Computed values

Calculations on the YF3(010)/PbBrF(001) interface with r2SCAN+rVV10 yield a work per unit area to separate the interface into two free surfaces of 0.287 J m-2, a shortest interfacial contact distance of 2.90 angstrom and an interface dipole of -0.0986 eV.
Calculations on Ta4Mo intermetallic (I4/m) with r2SCAN yield a mean Bader basin volume V_Bader of Ta of 17.4 Å^3 and a mean Bader basin volume V_Bader of Mo of 18.1 Å^3.
With r2SCAN+U, we obtain for manganese iron oxide (Mn6Fe17O32) (C2/m) a cell volume per atom of 11.1 Å^3/atom.
Calculations on an aluminum substitutional on tin (AlSn) in strontium lanthanum tin oxide (SrLa2SnO6) (P2_1/c) (1 in 4) with BLYP (remark: doubtful: it includes the strain energy of another functional's geometry) yield a ΔE_sub of -2.54 eV.